Computed values

| formula | symmetry | theory | result |
|---|---|---|---|
| tetragonal VPt8 | I4/mmm | DFT (r2SCAN) | ρ × λ (worst axis) 8.10 ×10⁻¹⁶ Ω m² |
| rhombohedral La8SnSb3Te4 | R-3m | r2SCAN+rVV10 | ρ × λ (worst axis) 26.5 ×10⁻¹⁶ Ω m² |
| tetragonal MgMn2RuC | P4/mmm | DFT (r2SCAN) | ρ × λ (worst axis) 21.2 ×10⁻¹⁶ Ω m² |
| tetragonal TaW4 | I4/m | DFT (r2SCAN) | ρ × λ (worst axis) 10.7 ×10⁻¹⁶ Ω m² |
| tetragonal ScTiGe | I4/mmm | DFT (r2SCAN) | ρ × λ (worst axis) 32.4 ×10⁻¹⁶ Ω m²; spin polarization of the current 50 % |
| hexagonal Y3Au2Al3 | P-62m | DFT (r2SCAN) | ρ × λ (worst axis) 35.9 ×10⁻¹⁶ Ω m² |
| monoclinic MgAg4Ga3 | C2/m | DFT (r2SCAN) | ρ × λ (worst axis) 10.8 ×10⁻¹⁶ Ω m² |
| tetragonal NbV2Mo | P4/mmm | DFT (r2SCAN) | ρ × λ (worst axis) 10.2 ×10⁻¹⁶ Ω m² |
| tetragonal Cr2Fe5 | I4/mmm | DFT (r2SCAN) | ρ × λ (worst axis) 203 ×10⁻¹⁶ Ω m² |
| TiNb3Mn4 | P4/mmm | DFT (r2SCAN) | ρ × λ (worst axis) 13.3 ×10⁻¹⁶ Ω m² |
| tetragonal Mg2Co5GaB2 | P4/mbm | DFT (r2SCAN) | ρ × λ (worst axis) 23.0 ×10⁻¹⁶ Ω m² |
| Y5RuPd4 | P4/mmm | DFT (r2SCAN) | ρ × λ (worst axis) 14.8 ×10⁻¹⁶ Ω m² |